magnesium arsenide (MgAs<sub>4</sub>) (#92), holes by HSE06 + SOC → Seebeck coefficient at 600 K and a carrier concentration of 1e+18 cm⁻³ 702 μV/K, Seebeck coefficient at 600 K and a carrier concentration of 1e+19 cm⁻³ 504 μV/K, Seebeck coefficient at 600 K and a carrier concentration of 1e+20 cm⁻³ 310 μV/K, Seebeck coefficient at 600 K and a carrier concentration of 1e+21 cm⁻³ 126 μV/K